First-principles data

Task: estimate the r²SCAN result for ScNiP in Pnma.
Answer: density 5.39 g/cm^3, energy above the convex hull of competing phases -68 meV/atom, cohesive energy 5.30 eV per atom and DOS at E$_F$ 0.05 per eV per atom

Task: estimate the r²SCAN result for monoclinic Sn$_2$K$_2$S$_5$ in C2/c.
Answer: density 3.27 g/cm^3, energy above the convex hull of competing phases -20 meV/atom and cohesive energy 3.47 eV per atom
As measured, it has a density of 3.33 g/cm³ (monoclinic, calculated from the measured cell, X-ray).